First-principles data

Calculations on intermetallic Zr6CrIn2 (P-62m, hexagonal) with r2SCAN meta-GGA yield a Zr 4d electron count per atom (filled states) of 3.0, an occupied Zr 4d band center relative to the Fermi level of -1.31 eV, a Cr 3d electron count per atom (filled states) of 5.0, an occupied Cr 3d band center relative to the Fermi level of -1.98 eV, an In 5s electron count per atom (filled states) of 1.2 and an occupied In 5s band center relative to the Fermi level of -5.78 eV.